Simulation summary

tetragonal Nd2Zn5Ge3 [P4mm] by r²SCAN => conventional cell volume 188.4 Å³, number of atoms in the cell 10
orthorhombic Rb2AgInBr3Cl3 [Fmm2] by PBEsol => conventional cell volume (40 atoms) 1185 Å³
tetragonal LiRbK2OI2 [I4mm] by HSE06 => conventional cell volume 496.1 Å³, number of formula units Z 2, volume per atom 35.44 Å³
trigonal SrTa2O6 [P-31m] by PBEsol => conventional cell volume 129.0 Å³, number of atoms in the cell 9
monoclinic ZrNb5C6 [C2/m] by MACE-MPA-0 (machine-learned potential) => conventional cell volume (Z = 2) 280.1 Å³, volume per atom 11.67 Å³
Sc2CuAuGa2 [Pmc21] by r²SCAN => conventional cell volume (12 atoms) 208.7 Å³, volume per atom 17.39 Å³
monoclinic Cs2CaCrI6 [C2/m] by r2SCAN+U+rVV10 => conventional cell volume 843.6 Å³, number of formula units Z 2
Rb2ZnHgF6 [Fm-3m] by PBEsol => conventional cell volume 641.7 Å³, number of formula units Z 4
zinc-blende GaAs by PBE => conventional cell volume (8 atoms) 191.9 Å³
rhombohedral RuInF6 [R-3m] by SevenNet-0 (machine-learned potential) (remark: not the ground state) => conventional cell volume (hexagonal axes, Z = 3) 336.9 Å³
tetragonal CaAu2In2 [I4/mmm] by PBEsol => conventional cell volume 231.7 Å³, number of atoms in the cell 10
tetragonal ScCoBN [P4/nmm] by PBEsol => conventional cell volume (Z = 2) 78.27 Å³
trigonal Sr3Ga3SbSi2O14 [P321] by HSE06 => conventional cell volume (Z = 1) 303.8 Å³
monoclinic Nb2Re3 [C2/m] by r²SCAN => conventional cell volume 158.7 Å³, number of atoms in the cell 10
orthorhombic In3GaSbAs3 [Pmm2] by PBEsol => conventional cell volume (8 atoms) 226.7 Å³, volume per atom 28.34 Å³
monoclinic FeCoPt2B4 [Pm] by MACE-MPA-0 (machine-learned potential) (remark: doubtful: it relaxed to a cell whose proportions differ from the given one's by over 8%) => conventional cell volume 78.27 Å³, number of atoms in the cell 8
Cu2HgTiS4 [I-42m] by GAM => conventional cell volume 346.1 Å³, number of formula units Z 2
epsilon-Fe2N-type W2C by PET-OMat-S (machine-learned potential) => conventional cell volume 114.1 Å³, number of formula units Z 3, volume per atom 12.67 Å³
hexagonal ScPtGa [P-62m] by PET-MAD-S 1.6 (machine-learned potential) => conventional cell volume 154.9 Å³, number of formula units Z 3
monoclinic Ca2PbSnO6 [P21/c] by HSE06 => conventional cell volume (20 atoms) 258.5 Å³, volume per atom 12.92 Å³
monoclinic Ga3AlN4 [Cm] by MACE-MPA-0 (machine-learned potential) => conventional cell volume 183.1 Å³, number of formula units Z 2
tetragonal MgHg2Zn2Se5 [I-4m2] by r²SCAN => conventional cell volume (20 atoms) 520.7 Å³, volume per atom 26.04 Å³
tetragonal CuCd2InSe4 [I-42m] by r2SCAN+rVV10 => conventional cell volume 419.7 Å³, number of atoms in the cell 16, volume per atom 26.23 Å³
orthorhombic BAl3As3Sb [Ima2] by PBEsol => conventional cell volume 697.3 Å³, number of formula units Z 4